At the HSE06 hybrid DFT level, H$_2$Si$_2$CO$_3$ in P2$_1$ shows a theoretical energy band gap of 7.50 eV.

According to HSE06 hybrid DFT, Cs$_2$Cu$_2$TiSe$_4$ in P4$_2$/mcm has a theoretical energy band gap of 2.24 eV.